Simulation summary

W₃Co₂₀B₆ (Fm-3m) | r²SCAN | V_zz at the B nucleus: 0.36 ×10²¹ V/m² | quadrupole asymmetry parameter for boron: 0.00 | magnitude of the B quadrupole coupling constant: 0.352 MHz | B NQR frequency ν_NQR (highest line): 0.176 MHz
Rb₆MgO₄ (P6₃mc) | r²SCAN | V_zz at the Mg nucleus: -0.28 ×10²¹ V/m² | quadrupole asymmetry parameter for magnesium: 0.00 | magnitude of the Mg quadrupole coupling constant: 1.36 MHz | Mg NQR frequency ν_NQR (highest line): 0.408 MHz
Y₄RuAl (C2/c) | r²SCAN | V_zz at the Ru nucleus: 11.2 ×10²¹ V/m² | quadrupole asymmetry parameter for ruthenium: 0.98 | magnitude of the Ru quadrupole coupling constant: 125 MHz | Ru NQR frequency ν_NQR (highest line): 33.1 MHz | V_zz at the Al nucleus: 1.93 ×10²¹ V/m² | quadrupole asymmetry parameter for aluminum: 0.51
BiCu₂AlSe₄ (I-42m) | r²SCAN+rVV10 | V_zz at the Bi nucleus: 14.6 ×10²¹ V/m² | quadrupole asymmetry parameter for bismuth: 0.00 | magnitude of the Bi quadrupole coupling constant: 149 MHz | Bi NQR frequency ν_NQR (highest line): 24.8 MHz | V_zz at the Cu nucleus: 0.25 ×10²¹ V/m² | quadrupole asymmetry parameter for copper: 0.00